Calculated properties

| Formula | Space group | Functional | Result |
|---|---|---|---|
| BaFeF5 | P212121 | r2SCAN+rVV10 | volume of the conventional unit cell 387.0 Å³; number of formula units Z 4; volume per atom 13.82 Å³ |
| BaPbUCoO6 | P4/nmm | SevenNet-0 (machine-learned potential) | volume of the conventional unit cell (20 atoms) 307.4 Å³; volume per atom 15.37 Å³ |
| ErTi2Ga4 | I4/mmm | SevenNet-0 (machine-learned potential) | volume of the conventional unit cell 247.8 Å³; number of atoms in the cell 14 |
| TaWMo4CuIr | Pmm2 | r2SCAN meta-GGA | volume of the conventional unit cell 122.7 Å³; number of atoms in the cell 8 |